Simulation summary

With r2SCAN+rVV10, we obtain for ZrAlSb (#129) a volume of the conventional unit cell (Z = 2) of 131.3 Å³ and a volume per atom of 21.88 Å³.
Calculations on Li4C2PN3 (#38) with MACE-MPA-0 (machine-learned potential) yield a volume of the conventional unit cell of 270.7 Å³ and a number of formula units Z of 2.
Calculations on TaVIr2O8 (#71) with DFT (PBEsol) yield a volume of the conventional unit cell (24 atoms) of 256.2 Å³ and a volume per atom of 10.67 Å³.
Calculations on MgCuF4 (P21/c) with SevenNet-l3i5 (machine-learned potential) yield a volume of the conventional unit cell (Z = 2) of 139.6 Å³.
With DFT (r2SCAN), we obtain for Zn4STe3 (#215) a volume of the conventional unit cell of 209.1 Å³, a number of formula units Z of 1 and a volume per atom of 26.13 Å³.
With DFT (PBEsol), we obtain for Fe6Co2Pt3Ni (#38) a volume of the conventional unit cell (Z = 2) of 291.5 Å³.
Calculations on beta1-Cu3Al (Fm-3m) with r2SCAN+rVV10 yield a volume of the conventional unit cell of 191.4 Å³, a number of formula units Z of 4 and a volume per atom of 11.96 Å³.
With DFT (PBE), we obtain for MnFe2ZrTe2 (#115) a volume of the conventional unit cell of 107.6 Å³ and a number of formula units Z of 1.
With mBEEF, we obtain for ordered Sr0.5Ca0.5Te (#166) a volume of the conventional unit cell (hexagonal axes) of 430.0 Å³ and a number of atoms in the cell of 12.
Calculations on Hf2S3Se (#156) with optB88-vdW yield a volume of the conventional unit cell of 138.6 Å³, a number of formula units Z of 1 and a volume per atom of 23.09 Å³.
Calculations on CoPt6Al (#123) with DFT (PBEsol) yield a volume of the conventional unit cell of 114.6 Å³, a number of atoms in the cell of 8 and a volume per atom of 14.32 Å³.
Calculations on Cu2AsSe2S (#36) with PET-OMat-S (machine-learned potential) yield a volume of the conventional unit cell (Z = 4) of 541.2 Å³.
Calculations on Zn2MnWO6 (#146) with r2SCAN+U yield a volume of the conventional unit cell (hexagonal axes) of 328.8 Å³ and a number of atoms in the cell of 30.
With r2SCAN+rVV10, we obtain for Ba2SiTe2S2 (P21/m) a volume of the conventional unit cell of 439.0 Å³, a number of atoms in the cell of 14 and a volume per atom of 31.36 Å³.
With DFT (r2SCAN), we obtain for KPO2F2 (#62) a volume of the conventional unit cell (24 atoms) of 370.1 Å³ and a volume per atom of 15.42 Å³.
With DFT (r2SCAN), we obtain for Tm3Co11B4 (#191) a volume of the conventional unit cell of 207.5 Å³, a number of atoms in the cell of 18 and a volume per atom of 11.53 Å³.